Simulation summary

Compound  Space group  Method  Result
Ge5C  P-62m  GFN1-xTB (tight binding)  volume of the conventional unit cell 236.8 Å³; number of atoms in the cell 12
Ba3(PO4)2 (barium phosphate)  R-3m  r²SCAN  volume of the conventional unit cell (hexagonal axes) 574.5 Å³; number of atoms in the cell 39
LiCaPbNbO6  F-43m  MACE-MPA-0 (machine-learned potential)  volume of the conventional unit cell 564.7 Å³; number of formula units Z 4
intermetallic SrPd2Tl2  Pnma  r²SCAN  volume of the conventional unit cell (20 atoms) 490.0 Å³
beryllium boride BeB3  Ima2  r²SCAN  volume of the conventional unit cell (Z = 16) 534.4 Å³
Hf6CN5  C2/m  GGA-PBEsol  volume of the conventional unit cell 275.4 Å³; number of formula units Z 2
ScMgRh4Al2  P4/mmm  r²SCAN  volume of the conventional unit cell (Z = 1) 114.2 Å³
intermetallic Mg6LaSc  P4/mmm  GGA-PBEsol  volume of the conventional unit cell 191.5 Å³; number of atoms in the cell 8; volume per atom 23.94 Å³
NbWSiC3  P3m1  GGA-PBEsol  volume of the conventional unit cell 73.47 Å³; number of formula units Z 1
potassium zinc rhenium nitride KZn2ReN4  P3  r²SCAN  volume of the conventional unit cell (Z = 2) 261.3 Å³; volume per atom 16.33 Å³
intermetallic HfCo2Al5  I4/mmm  GGA-PBEsol  volume of the conventional unit cell 225.0 Å³; number of formula units Z 2; volume per atom 14.06 Å³
intermetallic CeNi2Al3  P6/mmm  optB88-vdW  volume of the conventional unit cell (6 atoms) 97.74 Å³